{"compound": "PbS", "space_group": "Pnma, No. 62", "observed": "PbS (galena, Fm-3m): heat capacity 49.6 J/(mol K) (273 K)", "method": "r2SCAN+rVV10", "C_V at 50 K [J/(mol K)]": 23.6, "C_V at 100 K [J/(mol K)]": 37.2, "C_V at 200 K [J/(mol K)]": 45.8, "C_V at 298 K [J/(mol K)]": 48.0, "C_V at 600 K [J/(mol K)]": 49.4, "C_V at 1000 K [J/(mol K)]": 49.8}
{"compound": "NpPtNi2O8", "space_group": "Cmmm, No. 65", "method": "r2SCAN+U", "convex hull distance ΔE_hull [meV atom⁻¹]": 39, "density of states at the Fermi level [per eV per atom]": 0.13, "unrenormalised electronic heat capacity coefficient [mJ/(mol K²)]": 3.7, "ρ [g/cm^3]": 8.38, "density of states at the Fermi level with spin-orbit coupling [per eV per atom]": 0.15}